GeS [Cmcm, orthorhombic] | r2SCAN+rVV10 | energy of formation -0.3 eV per atom [experiment: GeS (orthorhombic, Pnma): formation enthalpy -69 kJ/mol]
MnVO4 [Imma, orthorhombic] | DFT (r2SCAN) | energy of formation -2.3 eV per atom
ordered Hf1.5Ti0.5CN [P-6m2, hexagonal] | DFT (r2SCAN) | energy of formation -1.3 eV per atom
V2Ni2Au [P4/mbm, tetragonal] | DFT (r2SCAN) (remark: doubtful: it includes the strain energy of another functional's geometry) | energy of formation -0.1 eV per atom
Ag2Au3F6 [R-3c, rhombohedral] | DFT (r2SCAN) | energy of formation -1.0 eV per atom
cubic Laves phase NpFe2 | DFT (r2SCAN) | energy of formation 0.0 eV per atom
La4N2O3 [C2/m, monoclinic] | BEEF-vdW (remark: doubtful: it includes the strain energy of another functional's geometry) | energy of formation -2.5 eV per atom
Hf3RuPd2 [P4/mmm, tetragonal] | DFT (r2SCAN) | energy of formation -0.7 eV per atom
CsZn2CrI8 [R-3, rhombohedral] | r2SCAN+U+rVV10 | energy of formation -0.8 eV per atom
TlNpS2Cl [P2_1/m, monoclinic] | r2SCAN+rVV10 | energy of formation -1.5 eV per atom
Ta2O5 [C2/m, monoclinic] | DFT (r2SCAN) | energy of formation -3.1 eV per atom [experiment: Ta2O5 (phase not stated): formation enthalpy -2020 kJ/mol, or -2.99 eV/atom]
ordered CdS0.6Te0.4 [R3m, rhombohedral] | AM05 (remark: doubtful: it includes the strain energy of another functional's geometry) | energy of formation -0.5 eV per atom